DFT results

1. PtS3SeSn in Cm, No. 8, +3% uniaxial deformation along [001]: r2SCAN+D3(BJ) distance from tin to the furthest atom in its first coordination sphere 2.671 Å, avg. transverse strain εT -1.080 %